Computed values

Task: estimate the HSE06+BSE result for KCN (space group Cc, no. 9).
Answer: binding energy E_b of the lowest-energy direct exciton 3.136 eV, photon energy of the first optically allowed exciton resonance 4.110 eV and RI at 589 nm (incl. excitons) 1.548
As measured, KCN (cubic, Fm-3m) has a refractive index of 1.41 (at 589 nm).

Task: estimate the DFT-r2SCAN result for V3AsTe3 (space group P63/m, no. 176) (calculated at 300 K).
Answer: cubic force at classical thermal amplitudes (% of harmonic) 18, four-phonon share of heat-carrying phonon scattering in per cent 3 and tunnelling contribution as a percentage of thermal conductivity 3

Q: What does r2SCAN+U+rVV10 give for Tl2CrBr4 (space group I4/mmm, no. 139)?
A: The CIE L* is 43, the CIELAB a* is 1, the color parameter b* is -2 and the chroma (C*_ab) is 3.

Task: estimate the r2SCAN+rVV10 result for Na3LiBr4 (space group Cmmm).
Answer: average volume per atom 24 Å^3/atom

Q: What does DFT-r2SCAN give for MgHfO3 (space group R3c, no. 161)?
A: The theoretical min. direct gap is 6.024 eV.

Task: estimate the DFT-r2SCAN result for Kurrol's salt (NaPO3) (space group P21/c, no. 14).
Answer: theoretical E_g 5.9 eV

Task: estimate the r2SCAN+rVV10 result for CoPd2Te6 (space group P-31m).
Answer: elastic shear modulus 29.9 GPa, tensile modulus 77.4 GPa, Poisson coefficient 0.29, ρ 8.04 g/cm3, bulk modulus −V(∂P/∂V) 58.1 GPa and universal anisotropy index A^U 0.89

Q: What does DFT-r2SCAN give for K2MgV2O7 (space group P42/mnm, no. 136)?
A: The E_form is -2.6 eV atom⁻¹.

Q: What does r2SCAN+rVV10 give for Y6Sn2SbTe3 (space group C2/m, no. 12)?
A: The elastic shear modulus is 38.1 GPa, the tensile modulus is 94.7 GPa, the Poisson coefficient is 0.24, the ρ is 5.95 g/cm3, the bulk modulus −V(∂P/∂V) is 61.3 GPa and the universal anisotropy index A^U is 1.1.

Q: What does r2SCAN + spin-orbit coupling give for free holes in SbAsTeSe2 (space group R3m, no. 160) (remark: The undoped crystal's own electrons and holes change the coefficient by 10 μV/K or more up to 10¹⁹ per cm³ at 600 K and up to 10²⁰ at 900 K, and the second set's often at heavier doping and lower temperature too. Those values hang on the gap, and on giving electrons and holes the same relaxation time. r2SCAN usually makes a gap too narrow. HSE06 gives these bands a gap of 0.32 eV)?
A: The S (300 K, doping 1e+18 cm⁻³) is 322 uV/K, the S (300 K, doping 1e+19 cm⁻³) is 214 uV/K, the S (300 K, doping 1e+20 cm⁻³) is 151 uV/K and the S (300 K, doping 1e+21 cm⁻³) is 41 uV/K.

Task: estimate the r2SCAN+U result for CsCoPdF6 (space group Imma, no. 74).
Answer: electron effective mass along [001] 5.0 mₑ, electron mass parallel to the a-axis 11 mₑ and effective electron mass in the b direction 12 mₑ

Task: estimate the r2SCAN + spin-orbit coupling result for Hg4TeSe2S (space group I-42m, no. 121) (remark: The undoped crystal's own electrons and holes change the coefficient by 10 μV/K or more up to 10¹⁹ per cm³ at 300 K, up to 10²⁰ at 600 K and up to 10²⁰ at 900 K, and the second set's often at heavier doping and lower temperature too. Those values, of which some even have their sign reversed, hang on the gap, and on giving electrons and holes the same relaxation time. r2SCAN usually makes a gap too narrow. HSE06 gives these bands a gap of 0.03 eV).
Answer: 300 K thermoelectric power (TEP) without doping -63 uV/K, 600 K thermoelectric power (TEP) without doping -54 uV/K and 900 K thermoelectric power (TEP) without doping -45 uV/K

Task: estimate the HSE12 result for a (110) slab of rock-salt GaN (space group Fm-3m, no. 225) (7.5 Å slab).
Answer: surface ionization potential (IP) 5.2 eV
As measured, GaN (P63mc) has a surface ionisation energy of 7.5 eV (p-type; sum of electron affinity and band gap).

Task: estimate the DFT-PBEsol result for a (110) slab of LiPd2As (space group Fm-3m, no. 225).
Answer: surface formation energy 0.8 J/m²

Task: estimate the r2SCAN + spin-orbit coupling result for free holes in cubic K2SiF6 (remark: The holes are so heavy that they may hop rather than move in bands, which the calculation assumes).
Answer: S (900 K, doping 1e+18 cm⁻³) 911 uV/K, S (900 K, doping 1e+19 cm⁻³) 713 uV/K, S (900 K, doping 1e+20 cm⁻³) 514 uV/K and S (900 K, doping 1e+21 cm⁻³) 315 uV/K

Q: What does r2SCAN+rVV10 give for C16H14Cl2CuN4S2 (space group P21/c)?
A: The ΔE_hull is 266 meV per atom, the E_coh is 4.87 eV atom⁻¹ and the ρ is 1.77 g/cm3.

Q: What does DFT-r2SCAN give for Zr2CoAs (space group P21/m, no. 11)?
A: The elastic shear modulus is 81 GPa and the tensile modulus is 202 GPa.

Q: What does PET-OMAD-S (machine-learned potential) give for Mg3PtSi3Ge2 (space group P-62m)?
A: The G_H is 16.35 GPa, the Young's modulus E in the Hill approximation is 45.95 GPa, the second-order elastic constant C11 is 98.30 GPa, the second-order elastic constant C12 is 79.40 GPa, the second-order elastic constant C13 is 55.68 GPa and the second-order elastic constant C33 is 152.6 GPa.

Q: What does r2SCAN+U give for Cu3Ni(OH)6Cl2 (space group R-3m)?
A: The 298 K rms displacement ⟨u_c²⟩^(1/2) of hydrogen atoms is 0.170 Å, the rms displacement of H perpendicular to c at 298 K is 0.146 Å, the 298 K rms displacement ⟨u_c²⟩^(1/2) of chlorine atoms is 0.106 Å and the rms displacement of Cl perpendicular to c at 298 K is 0.121 Å.

Q: What does PET-MAD-S 1.6 (machine-learned potential) give for BeZn3STe3 (space group R3m, no. 160)?
A: The B_0 is 55 GPa.

Q: What does Meep, on r2SCAN give for Er5Ir2O12 (space group C2/m, no. 12)?
A: The polarization extinction ratio (PER) of the wire grid at 365 nm is 3.5 dB and the wire-grid polarizer transmittance at 365 nm is 85 %.

Q: What does r2SCAN+U give for Bi2CoSnO6 (space group P21/c, no. 14)?
A: The ΔE_hull is 50 meV per atom, the ρ is 8.93 g/cm3 and the heat of formation with spin-orbit effects included is -1.390 eV atom⁻¹.

Q: What does DFT-r2SCAN give for Y4PtSn8 (space group Pmm2)?
A: The E_form is -0.7 eV atom⁻¹.

Task: estimate the r2SCAN+rVV10 and HSE06 result for RbFeS2 (space group Immm, no. 71).
Answer: vibrational frequency with the highest IR intensity 316 1/cm, intensity of the strongest infrared line 340 km/mol, sum of infrared (IR) band intensities 657 km/mol and max. polar LO freq. 406 1/cm

Task: estimate the r2SCAN with HSE06 band edges result for Li on Zn's site in Zn3GaAlSe6 (space group R3) (in the growth that favours it most) (remark: further charges may be stable).
Answer: E_form at the VBM (q = +1) 1.54 eV, E_form at the VBM (q = 0) 0.70 eV and E_form at the VBM (q = -1) 1.54 eV

Task: estimate the DFT-r2SCAN result for HfRhAl (space group Pnma, no. 62).
Answer: electric field gradient (EFG) V_zz at aluminum nuclei -1.47 ×10²¹ V/m², (V_xx − V_yy)/V_zz at the Al site 0.84, magnitude of the Al quadrupole coupling constant 5.22 MHz and position of the highest-frequency peak in the aluminum NQR spectrum 1.42 MHz

Q: What does DFT-PBEsol give for FeP2 (space group I4/mcm, no. 140)?
A: The E_form is -0.3 eV atom⁻¹.
In the lab, FeP2 (Pnnm) shows a formation enthalpy of -42 kcal/mol (298 K).

Q: What does DFT-HSE06 give for Ca on La's site next to a vacancy of Al in rhombohedral LaAlO3 (space group R-3c) (remark: the host may rearrange around Ca_La–v_Al(+1); a lower state of Ca_La–v_Al(+1) may be missing; the host may rearrange around v_Al(+2); a lower state of v_Al(+2) may be missing; a level of Ca_La–v_Al may be missing)?
A: The complex binding energy for (Ca_La–Vac_Al)^+1 from Ca_La^-1 + Vac_Al^+2 (positive if bound) is 1.45 eV.

Task: estimate the r2SCAN+rVV10 result for LiBe2GaSe4 (space group Pmn21, no. 31).
Answer: lattice thermal conductivity along the most conductive direction at room temperature (BTE, r2SCAN) 15.82 W m⁻¹ K⁻¹

Q: What does DFT-r2SCAN give for ZnGe2F6 (space group C2/c, no. 15)?
A: The conduction-band effective mass is 2.10 mₑ.

Q: What does DFT-r2SCAN give for SrPt2GeSb (space group P21/m)?
A: The E_form is -0.9 eV atom⁻¹.

Task: estimate the r2SCAN+rVV10 result for BaRu2Sb2 (space group I4/mmm).
Answer: worst-axis resistivity scaling figure of merit ρ_0 × λ 31.3 ×10⁻¹⁶ Ω m²